DFT results

| Formula | Symmetry | Method | in-plane (ab) electron effective mass [mₑ] | Electron effective mass along the c axis [mₑ] |
|---|---|---|---|---|
| TiCr3GaSe8 | R3m | r²SCAN | 0.35 | 6.9 |
| dicesium oxide (Cs2O) | P-3m1 | r2SCAN+rVV10 | 0.38 | 0.43 |